Calculated properties

Compound & Method & Remark & Vibrational thermal conductivity at 300 K [W/(m K)] \\
\hline
Fe68Zr20P12 glass & r2SCAN meta-GGA & a learned potential made the glass; this method failed its lab check & 0.70 \\
Fe48Co22Si19B11 glass & r2SCAN meta-GGA & a learned potential made the glass; this method failed its lab check & 0.85 \\